DFT results

* Cd (space group I4/mmm): optB88-vdW cell volume 47.18 Å³, number of atoms in the cell 2, volume per atom 23.59 Å³
* CsGeP₃SiSn (space group C2/m): r²SCAN+rVV10 volume of the conventional unit cell (28 atoms) 762.4 Å³